Calculated properties

Compound; Symmetry; Case; Theory; Remark; Result
Pd12CuSn3; P4/mmm; Cu_Pd⁰ center (site 2 of 5), 32-atom host supercell; r2SCAN+SOC; -; average DOS within approximately ±0.4 eV of the Fermi level 0.600 states/eV per atom
Cr3NbV2N6; P3m1; -; TASK; doubtful; "average DOS within approximately ±0.4 eV of the Fermi level 0.482 states/eV per atom; spin polarization near EF 14.16 %; highest spin magnetic moment among all atomic sites 2.963 μB"
Zr2VAl3; R-3m; no spin; DFT (LDA); -; "average DOS within approximately ±0.4 eV of the Fermi level 0.913 states/eV per atom; energy relative to the ferromagnetically initialized configuration 0.00 meV per V atom"
La2ScRh4Si3; C222; Cu_Rh center (site 2 of 3), sublattice concentration 1/12; DFT-HSE06; -; average DOS within approximately ±0.4 eV of the Fermi level 0.449 states/eV per atom
Mn6Fe3CoNi2; Cm; -; DFT-HSE06; -; "average DOS within approximately ±0.4 eV of the Fermi level 0.366 states/eV per atom; spin polarization near EF -43.17 %; highest spin magnetic moment among all atomic sites 3.626 μB"
La2Ir3PdAl4; P-4m2; Pt_Pd center, sublattice concentration 1/4; optB88-vdW; -; average DOS within approximately ±0.4 eV of the Fermi level 0.635 states/eV per atom
K2LiNiF6; Fm-3m; Sr substituting for K, 1 in 6; DFT-r2SCAN; -; "average DOS within approximately ±0.4 eV of the Fermi level 0.155 states/eV per atom; spin polarization near EF -58.68 %; total spin magnetic moment of the cell 6 μB; highest spin magnetic moment among all atomic sites 2.068 μB"
Ti2WCuAl8; Amm2; Si_Al center (next to 6 Al, 2 Cu, 2 Ti and 2 W), sublattice concentration 1/24; HISS; -; average DOS within approximately ±0.4 eV of the Fermi level 0.322 states/eV per atom